Within r2SCAN meta-GGA, orthorhombic LaCuAuGa<sub>2</sub> in Imm2 is found to have a bare plasma frequency ω<sub>pl</sub> of 4.93 eV, an rms Fermi velocity ⟨v_F²⟩^(1/2) of 5.66 ×10⁵ m/s, a ρλ of 12.7 ×10⁻¹⁶ Ω m², a lowest plasma frequency ω<sub>p</sub> of 4.47 eV, a maximum Drude plasma frequency of 5.30 eV and an electrical resistivity times electron mean free path (ρ·λ) for transport along the best axis of 11.2 ×10⁻¹⁶ Ω m².
CuSbO3F in #2 (600 K) was studied in r2SCAN meta-GGA, where its median heat-carrier speed in the least thermally conductive direction equals 1.6 km s⁻¹ and its median heat-carrier lifetime in the least thermally conductive direction equals 4.8 ps.
Within LAK, monoclinic iridium pernitride in P2<sub>1</sub>/c is found to have a calculated electronic band gap of 0.5 eV.
Within r2SCAN meta-GGA, CuNi4S8 in F-43m is found to have an intensity reflection coefficient at 450 nm of 46 %, an intensity reflection coefficient at 550 nm of 51 %, an intensity reflection coefficient at 633 nm of 51 % and an intensity reflection coefficient at 650 nm of 52 %.
Hole transport in hexagonal sodium phosphide was studied in r²SCAN+SOC (remark: The undoped crystal's own electrons and holes change the coefficient by 10 μV/K or more up to 10¹⁸ per cm³ at 900 K, and the second set's often at heavier doping and lower temperature too. Those values hang on the gap, and on giving electrons and holes the same relaxation time. r2SCAN usually makes a gap too narrow. HSE06 gives these bands a gap of 1.08 eV), where its Seebeck coefficient S at T = 600 K and doping concentration 1e+18 cm⁻³ equals 780 μV/K, its Seebeck coefficient S at T = 600 K and doping concentration 1e+19 cm⁻³ equals 582 μV/K, its Seebeck coefficient S at T = 600 K and doping concentration 1e+20 cm⁻³ equals 384 μV/K and its Seebeck coefficient S at T = 600 K and doping concentration 1e+21 cm⁻³ equals 194 μV/K.
tetragonal Sr<sub>2</sub>Pd in I4/mcm was studied in DFT-LDA, where its electronic DOS in a window of about ±0.2 eV centered on the Fermi energy equals 0.500 states/eV per atom.
CaMnSiO4(OH) in P212121 was studied in r²SCAN+U, where its hull distance equals 0.0 meV per atom and its mass per unit volume equals 3.67 g/cm^3. Experimentally, CaMnSiO4(OH) (P212121) has a density of 3.68 g/cm³ (mozartite, calculated from unit cell, X-ray density).
Within r²SCAN+rVV10 with HSE06 band edges, F-43m GaAs(111)A on R-3m GaGeTe(0001), fit 2 is found to have a VBO (GaAs − GaGeTe) of 0.549 eV and a CBO (GaAs − GaGeTe) of 1.05 eV.
Ti3Ru in Fm-3m (at 10 GPa) was studied in r2SCAN meta-GGA, where its unit-cell edge length a equals 6.198 Å, its mass per unit volume equals 6.827 g/cm^3, its average distance from each atom to its closest neighbor equals 2.684 Å, its shortest Ti–neighbor distance in the first coordination shell equals 2.684 Å, its maximum first-shell bond length around titanium equals 2.684 Å and its relative volume change equals -5.628 %.
Au(111) bonded to Y<sub>2</sub>SiO<sub>5</sub>(001) was studied in r²SCAN+rVV10, where its interfacial distance equals 2.41 Å.
monoclinic EuCl<sub>4</sub> in C2/m was studied in r²SCAN+rVV10, where its nearest-neighbour spacing d(Cl–Cl) equals 2.00 Å and its nearest-neighbour bond length d(Eu–Cl) equals 2.70 Å.
Within HSE06 hybrid DFT, tetragonal Pr<sub>2</sub>Sn<sub>2</sub>O<sub>5</sub>S<sub>2</sub> in I4/mmm (remark: doubtful) is found to have a calculated electronic band gap of 1.6 eV.
Within r2SCAN meta-GGA, monoclinic Sr<sub>2</sub>(O<sub>2</sub>)F<sub>2</sub> in C2/m is found to have an rms atomic displacement of strontium per Cartesian direction at 298 K of 0.083 Å, an rms atomic displacement of oxygen per Cartesian direction at 298 K of 0.100 Å and an rms atomic displacement of fluorine per Cartesian direction at 298 K of 0.107 Å.
Within r2SCAN meta-GGA, tetragonal Pm<sub>31</sub>MgN<sub>31</sub>S in I4mm (remark: 4f moments left out) is found to have a net magnetic moment μ of 0.0 μB/atom.
Within r²SCAN+rVV10, tetragonal cadmium indium selenide in I-42m is found to have an average atomic basin volume of cadmium from Bader analysis of 21.9 Å^3, an average atomic basin volume of indium from Bader analysis of 21.0 Å^3 and an average atomic basin volume of selenium from Bader analysis of 33.9 Å^3.
Holes in InGa3Sb4 in P-43m was studied in r²SCAN+SOC (remark: The undoped crystal's own electrons and holes change the coefficient by 10 μV/K or more up to 10¹⁹ per cm³ at 300 K, up to 10¹⁹ at 600 K and up to 10¹⁹ at 900 K, and the second set's often at heavier doping and lower temperature too. Those values, of which some even have their sign reversed, hang on the gap, and on giving electrons and holes the same relaxation time. r2SCAN can close a real gap), where its maximum PF/τ at 600 K with a Seebeck coefficient of at least 100 μV/K in magnitude equals 13 ×10¹⁰ W/(m K² s) and its maximum PF/τ at 900 K with a Seebeck coefficient of at least 100 μV/K in magnitude equals 29 ×10¹⁰ W/(m K² s).
Within DFT-LDA, tetragonal ordered In<sub>0.5</sub>Al<sub>0.5</sub>Sb in P-4m2 is found to have an atomic volume of 31 Å³/atom.
Within r2SCAN meta-GGA, Ba2NdAlO5 in P21 (at 300 K) is found to have a κ<sub>L</sub> of 0.97 W/m-K, an isotopically pure κ<sub>ph</sub> of 0.97 W/m-K, a phonon thermal conductivity κ<sub>ph</sub> in grains of size 100 nm of 0.93 W/m-K, a lattice contribution to the thermal diffusivity of 0.48 mm²/s, a volumetric specific heat at constant volume of 2.02 MJ/(m³ K) and an anharmonic linewidth/frequency (heat-capacity-weighted, %) of 6.7.
Within r2SCAN meta-GGA, monoclinic Sr<sub>2</sub>PdAmO<sub>6</sub> in P2<sub>1</sub>/c is found to have a Sr 4d contribution to N(E<sub>F</sub>) in states per eV per Sr atom of 0.001, a Pd 4d contribution to N(E<sub>F</sub>) in states per eV per Pd atom of 0.055, an Am 6d contribution to N(E<sub>F</sub>) in states per eV per Am atom of 0.002, an Am 5f contribution to N(E<sub>F</sub>) in states per eV per Am atom of 0.20 and an O 2p contribution to N(E<sub>F</sub>) in states per eV per O atom of 0.014.
xenotime-type lutetium phosphate was studied in r2SCAN meta-GGA, where its electronic dielectric constant equals 3.17, its phonon contribution to the static permittivity equals 5.48, its n equals 1.78, its n<sub>max</sub> − n<sub>min</sub> equals 0.094, its reflectance R (hν < E<sub>g</sub>) equals 0.079 and its electronic polarisability equals 6.89 Å³ per formula unit. In the lab, it shows a refractive index of 1.855 (at 589 nm, along c).
Electrons in HfRhBi in F-43m was studied in r²SCAN+SOC (remark: The undoped crystal's own electrons and holes change the coefficient by 10 μV/K or more up to 10¹⁸ per cm³ at 600 K and up to 10¹⁹ at 900 K, and the second set's often at heavier doping and lower temperature too. Those values hang on the gap, and on giving electrons and holes the same relaxation time. HSE06 gives these bands a gap of 0.76 eV), where its maximum PF/τ at room temperature with a Seebeck coefficient of at least 100 μV/K in magnitude equals 1.6 ×10¹⁰ W/(m K² s).
tetragonal ScNi<sub>2</sub>Au in P4/mmm was studied in r2SCAN meta-GGA, where its imaginary part of the dielectric constant due to interband transitions at 3 eV equals 22 and its imaginary part of the dielectric constant due to interband transitions at 5 eV equals 4.9.
MgNi2Ir in Cmmm was studied in r2SCAN meta-GGA, where its intensity reflection coefficient at 450 nm equals 57 %, its intensity reflection coefficient at 550 nm equals 62 %, its intensity reflection coefficient at 633 nm equals 65 % and its intensity reflection coefficient at 650 nm equals 66 %.
triclinic C<sub>30</sub>H<sub>30</sub>Dy<sub>2</sub>N<sub>2</sub>O<sub>16</sub> in P-1 was studied in r²SCAN+rVV10, where its number of electrons in occupied 2p states per C atom equals 2.6, its band center ε_2p − E<sub>VBM</sub> of occupied C states equals -4.50 eV, its number of electrons in occupied 2p states per O atom equals 4.7 and its band center ε_2p − E<sub>VBM</sub> of occupied O states equals -2.85 eV.